Task: estimate the r²SCAN result for Gd-155 Mossbauer data on cubic GdAu$_{2}$In [Fm$\bar{3}$m].
Answer: δ(Gd) relative to the SmPd$_{3}$ source 0.46 mm/s and gadolinium nuclear quadrupole coupling e²Qq -0.05 mm/s

Q: What does r2SCAN+U+rVV10 give for monoclinic MoF$_{5}$ [C2/m]?
A: The Curie-Weiss temperature θ$_{CW}$ is -65 K.

Q: What does r²SCAN give for monoclinic Y$_{4}$AuAsSe$_{2}$ [P2/m] (+0.8% uniaxial deformation along [010])?
A: The D(E) averaged from about 0.2 eV below to about 0.2 eV above E$_{F}$ is 0.543 states/eV per atom, the strain-induced change in total energy is 0.408 meV per atom and the uniaxial tensile stress (negative in compression) is 0.696 GPa.

Task: estimate the r2SCAN+rVV10 result for NiPtTe2 [P3m1].
Answer: spectral width of the indefinite-permittivity range 0.00 eV and mean imaginary part of the interband dielectric function from 800 to 2500 nm 23

Task: estimate the r2SCAN+rVV10 result for monoclinic CrPSe$_{2}$S$_{2}$ [C2/m].
Answer: conduction-band effective mass 0.81 m_0

Task: estimate the PBEsol+D3 result for monoclinic Cs$_{2}$Ge$_{2}$Se$_{5}$ [P2$_{1}$/c].
Answer: calculated smallest valence-to-conduction band gap at the same k-point 1.960 eV

Task: estimate the rev-vdW-DF2 result for orthorhombic Mn$_{2}$FeNi [Cmmm] (remark: doubtful).
Answer: calculated energy band gap 0.00 eV

Q: What does r²SCAN give for a Li$_{Zn}$ center in rhombohedral ScZr$_{2}$Rh$_{4}$Zn [R$\bar{3}$m] (substituted fraction x = 1/4)?
A: The lattice parameter a is 4.510 Å, the cell length c is 22.15 Å, the average distance from the impurity site to the 14 nearest atoms is 2.931 Å and the relative variation of the volume per atom is -0.114 %.

Q: What does r²SCAN give for orthorhombic ThCoC$_{2}$ [Amm2]?
A: The DOS at E$_{F}$ with SOC is 0.48 per eV per atom.

Task: estimate the r2SCAN+rVV10 result for monoclinic SrGeSe$_{2}$ [C2/c].
Answer: electron effective mass for density of states calculations 0.91 m_0, N$_{C}$ (300 K) 2.2e+19 per cm³, energy offset of the second conduction band from the first 0.00 eV, hole effective mass m$_{h}$* 0.91 m_0, m$_{dh}$* 1.3 m_0 and effective density of states for holes at T = 300 K 3.7e+19 per cm³

Q: What does r2SCAN+rVV10 give for trigonal NiSeS [P3m1]?
A: The (ρλ)_max (worst transport axis) is 16.5 ×10⁻¹⁶ Ω m².

Q: What does r2SCAN, against HSE06's band edges give for interstitial N in Bi7Ta3O18 [P1]?
A: The donor transition level below the conduction band minimum is 2.24 eV, the acceptor level position above E$_{v}$ is 1.67 eV and the depth of the defect's deepest level from the nearer band edge is 1.67 eV.

Q: What does r²SCAN give for orthorhombic LuNiSi$_{2}$ [Cmcm]?
A: The average net Bader charge per Lu atom is 1.67 e, the average net Bader charge per Ni atom is -1.10 e and the average net Bader charge per Si atom is -0.28 e.

Task: estimate the HSE06+SOC result for holes in Hf3ZrO8 [P1].
Answer: maximum S²σ/τ at 300 K 13 ×10¹⁰ W/(m K² s), maximum S²σ/τ at 600 K 34 ×10¹⁰ W/(m K² s) and maximum S²σ/τ at 900 K 47 ×10¹⁰ W/(m K² s)

Q: What does PBEsol+SOC give for monoclinic Pb$_{2}$Mn$_{2}$S$_{3}$Te [Pm]?
A: The net spin moment is 0.00 μB/atom.

Q: What does r²SCAN give for monoclinic Na$_{5}$Hf$_{2}$F$_{13}$ [C2/m]?
A: The Froehlich coupling parameter of the electron polaron is 4.89, the electron polaron binding energy E$_{p}$ is 239 meV, the m*$_{pol}$ (electron) is 2.4 m_0 and the mean polar LO phonon energy is 45 meV.